* Ni$_{4}$Sc$_{5}$Ge$_{2}$Si$_{4}$ (space group Immm, no. 71): PBE conventional cell volume (Z = 2) 471.9 Å³, volume per atom 15.73 Å³
* InTaO4 (space group Cmc21): r2SCAN volume of the unit cell (Z = 4) 311.3 Å³
* Sr2SnBi2 (space group Immm): r2SCAN+rVV10 unit cell volume (Z = 2) 341.7 Å³
* Mn$_{2}$SbBr (space group R3m, no. 160): rev-vdW-DF2 unit-cell volume (hexagonal axes) 269.6 Å³, number of atoms in the cell 12, volume per atom 22.47 Å³
* AlGaP$_{2}$ (space group P$\bar{4}$m2, no. 115): GFN1-xTB (tight binding) unit cell volume (4 atoms) 87.69 Å³
* Co$_{2}$ScLuSi$_{4}$ (space group Amm2, no. 38): r2SCAN volume of the conventional unit cell (Z = 2) 228.0 Å³, volume per atom 14.25 Å³
* Zn$_{2}$HgMg$_{2}$Se$_{5}$ (space group R3m, no. 160): PBEsol unit-cell volume (hexagonal axes) 752.5 Å³, number of formula units Z 3, volume per atom 25.08 Å³
* ZnCoPb$_{2}$S$_{4}$ (space group P4/mmm, no. 123): PBEsol unit-cell volume 192.8 Å³, number of formula units Z 1, volume per atom 24.09 Å³
* NiHf$_{4}$Si (space group P4/mcc, no. 124): PET-OMat-S (machine-learned potential) unit-cell volume (Z = 2) 220.4 Å³
* GaZr$_{4}$GeC$_{2}$ (space group P$\bar{6}$m2, no. 187): MS-B86bl unit-cell volume (8 atoms) 134.2 Å³
* AuPdPt$_{2}$Mg$_{4}$ (space group R$\bar{3}$m, no. 166): PET-OMat-S (machine-learned potential) unit cell volume (hexagonal axes) 394.6 Å³, number of atoms in the cell 24, volume per atom 16.44 Å³
* HfPdZnSi2 (space group I-4m2): r2SCAN unit cell volume (10 atoms) 152.5 Å³